Calculated properties

DFT-r2SCAN run on Y2Si5 (space group P1) finished: density = 3.75 g/cm³, energy above competing phases = 49 meV/atom, cohesive energy = 5.01 eV/atom, states at Fermi level = 0.28 per eV per atom
r²SCAN+rVV10 run on K5LiAs2 (space group P63/mmc) (remark: elastically unstable) finished: density = 2.14 g/cm³